Simulation summary

- BaCo$_4$As$_{12}$ (Im$\bar{3}$, no. 204): r²SCAN convex hull distance ΔE$_{hull}$ 58 meV per atom, cohesive energy E$_c$ 3.61 eV per atom, total DOS at the Fermi energy 0.30 per eV per atom, bare electronic specific heat coefficient γ 12.1 mJ/(mol K²), theoretical density 7.19 g/cc